At the DFT (r2SCAN) level, BeMgO2 (I-42d, #122) shows a crystallographic density D_x of 3.00 g cm⁻³ and a crystal binding energy relative to isolated atoms of 5.62 eV per atom.
At the r2SCAN+rVV10 level, CuPdSe2 (Pmna, #53) shows a calculated bandgap energy of 0.00 eV.
At the DFT (r2SCAN) level, AgCuHgS4Si (I-4, #82) shows a per-atom electron population of the occupied Si(3p) states of 2.2, a per-atom electron population of the occupied S(3p) states of 4.8 and a S 3p-band center vs. VBM (occupied states) of -3.73 eV.
At the DFT (r2SCAN) level, CrPt2Rh5 (I4/mmm, #139) shows a Cr spin moment magnitude (with SOC) of 2.52 Bohr magnetons, a Rh spin moment magnitude (with SOC) of 0.35 Bohr magnetons, a Pt spin moment magnitude (with SOC) of 0.20 Bohr magnetons and a net spin magnetisation including spin-orbit coupling of 0.53 μB per formula unit.
According to PET-MAD-S 1.6 (machine-learned potential), Mg2O7Ta2 (C2/m, #12) (-1% [100] uniaxial strain) has a strain-induced change in total energy of 0.674 meV per atom and a uniaxial stress (tension positive) of -1.597 GPa.
At the DFT (r2SCAN) level, B12Ce8Re13 (R-3m, #166) shows a mean Ce Bader volume of 17.7 Å³, a mean Re Bader volume of 17.5 Å³ and a mean B Bader volume of 8.7 Å³.
According to DFT (r2SCAN), AgC2K2O6 (C2/m, #12) has a m_h* (∥ b) of 0.17 m_e and a valence-band hole effective mass at an angle of 22° to the reciprocal axis c* of 48 m_e.
According to HSE06 + SOC, hole-type charge carriers in Si3Sr5 (I4/mcm, #140) has a maximum power factor per unit relaxation time (PF/τ) at 300 K of 6.8 ×10¹⁰ W/(m K² s), a maximum power factor per unit relaxation time (PF/τ) at 600 K of 8.2 ×10¹⁰ W/(m K² s) and a maximum power factor per unit relaxation time (PF/τ) at 900 K of 8.7 ×10¹⁰ W/(m K² s).